Compound & Symmetry & Method & Result \\
\hline
BaFe2O4 & P21 & r²SCAN+U & conventional cell volume 455.0 Å³; number of formula units Z 4 \\
rhombohedral ScGaMgO$_{4}$ (scandium gallium magnesium oxide) & R3m & SevenNet-0 (machine-learned potential) & unit cell volume (hexagonal axes) 243.4 Å³; number of atoms in the cell 21; volume per atom 11.59 Å³ \\
monoclinic intermetallic Pt$_{10}$NiPd & C2/m & EAM (force field) & unit cell volume (Z = 2) 360.2 Å³ \\
Y8Sc7GaO24 & P-1 & r²SCAN0 & cell volume (Z = 1) 477.2 Å³ \\